With optB88-vdW, we obtain for Sr4Se2BrCl3 in Cm a cell volume of 614.8 Å³ and a number of atoms in the cell of 20.

Calculations on monoclinic Ag5 Bi1 Te6 in C2/m with r2SCAN+rVV10 yield a volume of the conventional unit cell (24 atoms) of 617.0 Å³.